Within DFT (r2SCAN), PoSr (Fm-3m, No. 225) is found to have a unit cell volume (8 atoms) of 322.2 Å³.

Within DFT (r2SCAN), IrPb (P63/mmc, No. 194) is found to have a unit cell volume of 84.06 Å³ and a number of atoms in the cell of 4.

Within HSEsol, B3 AgBr is found to have a unit cell volume (Z = 4) of 235.1 Å³ and a volume per atom of 29.39 Å³.

Cl8O2Se4Te3W2 (Cc, No. 9) was studied in r2SCAN+U+rVV10, where its unit cell volume equals 1955 Å³ and its number of atoms in the cell equals 76.

Within r2SCAN+rVV10, Br6Rb3Sn (R-3, No. 148) is found to have a unit cell volume (hexagonal axes, 60 atoms) of 2298 Å³ and a volume per atom of 38.30 Å³.

Within DFT (r2SCAN), Ba2F6OTi (Cc, No. 9) is found to have a unit cell volume (Z = 4) of 614.8 Å³ and a volume per atom of 15.37 Å³.

Within SevenNet-0 (machine-learned potential), As2FeNb4Zr2 (Amm2, No. 38) is found to have a unit cell volume (Z = 2) of 319.3 Å³.

Within DFT (r2SCAN), CrGa2MnRh4 (P4/mmm, No. 123) is found to have a unit cell volume (Z = 1) of 109.0 Å³ and a volume per atom of 13.63 Å³.

Within WC, AlTaO4 (Cmmm) is found to have a unit cell volume (12 atoms) of 124.9 Å³.

Within DFT-PBEsol, A15 Nb3Os (Pm-3n) is found to have a unit cell volume of 133.2 Å³ and a number of formula units Z of 2.

Within AM05, CsRb2NbSe3Te (Cm) is found to have a unit cell volume (16 atoms) of 645.5 Å³.

O6Sr2TiZr (P4/mmm, No. 123) was studied in PET-MAD-S 1.6 (machine-learned potential), where its unit cell volume equals 130.6 Å³ and its number of formula units Z equals 1.